Simulation summary

| compound | space group | functional | result |
|---|---|---|---|
| Ga7P3Bi2Sb2 | R3m | DFT (r2SCAN) | volume of the unit cell (hexagonal axes) 1085 Å³; number of formula units Z 3; volume per atom 25.84 Å³ |
| CaSn₂Bi₂ | P6₃/mmc | DFT (r2SCAN) | cell volume V 378.0 Å³; number of formula units Z 2; volume per atom 37.80 Å³ |
| CaCoIn | Pnma | DFT-PBEsol | conventional cell volume (12 atoms) 240.7 Å³ |
| Au₂Cu₂SnIn | I4mm | r2SCAN+rVV10 | cell volume 211.0 Å³; number of formula units Z 2 |
| B2 YMg | Pm-3m | PET-OMAD-S (machine-learned potential) | volume of the unit cell (2 atoms) 53.06 Å³; volume per atom 26.53 Å³ |
| nickel disilicide | Fm3̄m | PET-OMat-S (machine-learned potential) | unit cell volume 160.1 Å³; number of formula units Z 4 |
| YTiAg4 | Cmmm | DFT-PBEsol | volume of the unit cell (12 atoms) 221.6 Å³ |
| Ni₂CoPb | F4̄3m | SevenNet-0 (machine-learned potential) | unit cell volume (16 atoms) 218.6 Å³; volume per atom 13.66 Å³ |
| Ba₂AgGa₄Al₃ | P4̄m2 | DFT (r2SCAN) | unit cell volume 228.8 Å³; number of formula units Z 1 |
| Hg₂Cd₃S₄Se | I4̄m2 | DFT-PBEsol | cell volume V 515.0 Å³; number of formula units Z 2 |
| Sn₂CSi₅ | Cmm2 | DFT-PBE | unit-cell volume (16 atoms) 333.6 Å³; volume per atom 20.85 Å³ |
| RbKThCl6 | P-31c | r2SCAN+rVV10 | unit cell volume (Z = 2) 644.4 Å³ |
| G-phase Mg₆Ni₁₆Ge₇ | - | DFT (r2SCAN) | unit cell volume 1495 Å³; number of atoms in the cell 116; volume per atom 12.89 Å³ |
| tungsten(VI) oxide | I23 | r2SCAN+D4 | cell volume 420.5 Å³; number of formula units Z 8 |
| EuNiGa | Pnma | DFT (r2SCAN) | unit cell volume (12 atoms) 227.6 Å³; volume per atom 18.97 Å³ |
| TlInTe | C2/m | DFT-PBEsol | cell volume V 381.2 Å³; number of formula units Z 4 |